Computed values

compound, symmetry, case, theory, result
trigonal titanium niobium boride (TiNbB), P3m1, on the lattice of TiNbC, DFT (PBEsol), mean nearest-neighbour distance 2.184 angstrom; average distance from the B site to its 6 nearest neighbors 2.185 angstrom
rhombohedral manganese technetium oxide (MnTcO3), R3c, "double counting: following, kelvin: 600", "PBEsol+DMFT at 600 K, paramagnetic", paramagnetic DMFT band gap 1.6 eV; maximum persistent local magnetic moment along one axis in the paramagnetic state (DMFT) 4.8 μB; max. local √⟨m_z²⟩ (DMFT) 4.84 μB